DFT results

formula & space group & theory & Poisson's ratio (Hill) & polycrystalline P-wave velocity [km/s] & transverse sound velocity v_t of the polycrystalline aggregate [km/s] & θ_D^el [K] \\
\hline
SrCaZnGa intermetallic & F-43m & HSEsol & 0.232 & 3.987 & 2.355 & 261.0 \\
hafnium manganese rhodium germanide HfMnRhGe & F-43m & GGA-PBEsol & 0.320 & 5.225 & 2.691 & 370.7 \\